Crystal  Space group  Functional  Result
monoclinic Tl2PuGeTe4  P2/m  r²SCAN+rVV10  unit cell volume 263.7 Å³; number of atoms in the cell 8
hexagonal CuCN  P6mm  PET-OMat-S+D3(BJ) (machine-learned potential)  unit cell volume 42.72 Å³; number of formula units Z 1
trigonal SrMgPd2Zn2  P-3m1  r²SCAN  unit cell volume 121.0 Å³; number of formula units Z 1
tetragonal MgGa2Te4  I-42m  MACE-MPA-0 (machine-learned potential)  unit cell volume (Z = 2) 463.8 Å³
trigonal ordered In0.5Ga0.5Sb  P3m1  GGA-PBE  unit cell volume (4 atoms) 133.0 Å³
La2Cu2I  P63/mmc  GGA-PBE  unit cell volume (10 atoms) 279.5 Å³
orthorhombic MoRuB4  Pmmn  r²SCAN  unit cell volume 109.6 Å³; number of formula units Z 2; volume per atom 9.130 Å³
Na2Ba2W3O12  P1  r²SCAN  unit cell volume (19 atoms) 346.2 Å³
orthorhombic Sc3Rh5  Cmmm  r²SCAN  unit cell volume (Z = 2) 250.4 Å³
triclinic HgZn2In4Se9  P1  r²SCAN+rVV10  unit cell volume (16 atoms) 432.0 Å³
cubic TiCu2Ga  Fm-3m  PET-MAD-S 1.6 (machine-learned potential)  unit cell volume 212.4 Å³; number of formula units Z 4
orthorhombic TlTiTaO5  Pnma  r²SCAN  unit cell volume (32 atoms) 464.3 Å³
orthorhombic AuCdIn8  C222  SevenNet-l3i5 (machine-learned potential)  unit cell volume 533.0 Å³; number of atoms in the cell 20
orthorhombic LuFeO3  Pnma  HSE06+D3  unit cell volume (Z = 4) 214.6 Å³; volume per atom 10.73 Å³
tetragonal Ni2Cu3  I4/mmm  MEAM (force field)  unit cell volume (10 atoms) 114.4 Å³
tetragonal ZrVN  P4/nmm  r²SCAN  unit cell volume (Z = 2) 76.44 Å³
orthorhombic Ni5Cu2  Immm  EAM (force field)  unit cell volume 156.1 Å³; number of atoms in the cell 14
K2TaNbO6  Fm-3m  PW91  unit cell volume (40 atoms) 519.2 Å³
orthorhombic Cs2TiN2  Ibam  r²SCAN+rVV10  unit cell volume (20 atoms) 486.8 Å³
chalcopyrite CuGaTe2  I-42d  PET-MAD-S 1.6 (machine-learned potential)  unit cell volume (16 atoms) 438.8 Å³; volume per atom 27.43 Å³
tetragonal Nb2Ir2In  P4/mbm  PET-OMAD-S (machine-learned potential)  unit cell volume 171.6 Å³; number of atoms in the cell 10
tetragonal Zr4CoNi5Sn4  P-42m  GGA-PBEsol  unit cell volume (14 atoms) 233.5 Å³
hexagonal Fe4GaBi  P-62m  r²SCAN  unit cell volume 299.3 Å³; number of atoms in the cell 18
orthorhombic Bi3SbS6  Cmc2_1  GGA-PBEsol  unit cell volume 1018 Å³; number of formula units Z 4; volume per atom 25.45 Å³
tetragonal TiTaNbMn3  I4/mmm  GGA-PBEsol  unit cell volume (24 atoms) 323.5 Å³; volume per atom 13.48 Å³
K2Fe6O11  P1  r²SCAN  unit cell volume 264.9 Å³; number of formula units Z 1; volume per atom 13.94 Å³
rhombohedral Ru2Co2PdSi10  R3m  r²SCAN  unit cell volume (hexagonal axes, Z = 3) 632.0 Å³
tetragonal CsZr2N3  I4/mmm  HSEsol  unit cell volume (Z = 2) 192.2 Å³
rock-salt TiN  Fm-3m  GGA-PBEsol  unit cell volume (8 atoms) 74.34 Å³
tetragonal Sr4Zn  I4/mmm  BEEF-vdW  unit cell volume 451.5 Å³; number of formula units Z 2; volume per atom 45.15 Å³
Sr4Bi2PN  Amm2  PET-MAD-S 1.6 (machine-learned potential)  unit cell volume (16 atoms) 494.6 Å³
Hf2Nb3Ag  P4/mmm  r²SCAN  unit cell volume 115.3 Å³; number of formula units Z 1